cubic aluminum arsenide; PET-OMat-S (machine-learned potential); cell volume: 188.4 Å³; number of atoms in the cell: 8
ZnBeTe2 (P-4m2); r2SCAN+rVV10; volume of the unit cell: 100.7 Å³; number of formula units Z: 1
YLa₅C₃Se₃ (Cm, No. 8); PET-OMat-S (machine-learned potential); unit-cell volume (24 atoms): 577.8 Å³
NbPTe₃Se (P4/nmm, No. 129); r2SCAN+rVV10; cell volume V (Z = 2): 304.3 Å³; volume per atom: 25.36 Å³
AlKGe (P4/nmm, No. 129); r2SCAN+rVV10; volume of the unit cell (6 atoms): 149.3 Å³
Ga₄SeS₃ (P3m1, No. 156); r2SCAN+rVV10; volume of the conventional unit cell (8 atoms): 178.7 Å³
MnCoNiLi₃O₆ (C2, No. 5); PBE0; cell volume V (Z = 2): 199.7 Å³; volume per atom: 8.320 Å³
ZrCuLa₃S₇ (P6₃, No. 173); GGA-PBEsol; unit cell volume: 549.6 Å³; number of atoms in the cell: 24; volume per atom: 22.90 Å³
Mg2LaCuP3 (P63/mmc); HSE; unit-cell volume (Z = 2): 311.3 Å³
AgInMo₂O₈ (silver indium molybdate) (P2/c, No. 13); HSE; volume of the conventional unit cell (Z = 2): 303.1 Å³
PtCuLa₄Ba₂O₁₀ (Cmmm, No. 65); r²SCAN; unit cell volume: 558.4 Å³; number of atoms in the cell: 36
PaMgSbO₆ (P-31c, No. 163); r²SCAN; volume of the conventional unit cell: 223.2 Å³; number of atoms in the cell: 18; volume per atom: 12.40 Å³
c-silicon; PET-MAD-S 1.6 (machine-learned potential); cell volume: 161.4 Å³; number of atoms in the cell: 8
AgCu₃SnMg (R3m, No. 160); r2SCAN-L; unit cell volume (hexagonal axes): 285.3 Å³; number of formula units Z: 3
Fe₂MgSiP (I4mm, No. 107); GGA-PBEsol; volume of the unit cell (10 atoms): 130.8 Å³
SnTi₂BaO₆ (P4/mmm, No. 123); r²SCAN; unit cell volume: 124.1 Å³; number of atoms in the cell: 10; volume per atom: 12.41 Å³
Sr3CrO5 (P4/nmm); r2SCAN+U; unit-cell volume: 302.8 Å³; number of formula units Z: 2
SnInTlHgBr₄ (Cm, No. 8); HSE; unit cell volume (Z = 2): 565.3 Å³; volume per atom: 35.33 Å³
Ag₂Se (silver selenide) (P2₁2₁2₁, No. 19); r²SCAN; volume of the conventional unit cell: 241.3 Å³; number of atoms in the cell: 12; volume per atom: 20.11 Å³
CdZnSe2 (R3m); PET-MAD-S 1.6+D3(BJ) (machine-learned potential); cell volume (hexagonal axes): 302.9 Å³; number of formula units Z: 3; volume per atom: 25.24 Å³
HgZnSTe (Pmm2, No. 25); DFT-LDA; volume of the conventional unit cell: 101.6 Å³; number of formula units Z: 1
wurtzite ZnS (P63mc); GGA-PBE; unit cell volume: 80.73 Å³; number of formula units Z: 2
tetragonal barium titanate; GGA-PBE; cell volume (5 atoms): 67.15 Å³; volume per atom: 13.43 Å³
WTa₃Si₂ (C2, No. 5); r²SCAN; unit cell volume (Z = 4): 375.5 Å³
AgCu₂Pd₃ (P-3m1, No. 164); GGA-PBEsol; cell volume: 83.62 Å³; number of formula units Z: 1; volume per atom: 13.94 Å³
Zn₂CaSrO₄ (P2₁/c, No. 14); r²SCAN; unit-cell volume: 412.2 Å³; number of formula units Z: 4
EuSiP₂O₈ (R-3, No. 148); r²SCAN; unit-cell volume (hexagonal axes, 36 atoms): 400.0 Å³; volume per atom: 11.11 Å³
TaNbRh4Al6 (I4/mmm); optPBE-vdW; unit cell volume (24 atoms): 352.4 Å³
GeSi₃ (P3m1, No. 156); GGA-PBE; cell volume: 85.02 Å³; number of formula units Z: 1
CrSiTe₃ (chromium silicon telluride) (R-3, No. 148); r²SCAN; unit cell volume (hexagonal axes, Z = 6): 883.2 Å³
Hg₅MgS₆ (C2, No. 5); HSE; volume of the unit cell: 610.3 Å³; number of atoms in the cell: 24
SnNiGd (F-43m, No. 216); r²SCAN; conventional cell volume (Z = 4): 265.8 Å³